Computed values

Task: estimate the r2SCAN+rVV10 result for Na3LiPu2Se6 (#12).
Answer: average Bader charge of Na 0.86 e, average Bader charge of Li 0.91 e, average Bader charge of Pu 1.84 e and average Bader charge of Se -1.19 e

Q: What does DFT (r2SCAN) give for LaMgPtAu (#160)?
A: The La 5d partial density of states at the Fermi level per eV per La atom is 0.69, the La 4f partial density of states at the Fermi level per eV per La atom is 0.091, the Pt 5d partial density of states at the Fermi level per eV per Pt atom is 0.11 and the Au 5d partial density of states at the Fermi level per eV per Au atom is 0.039.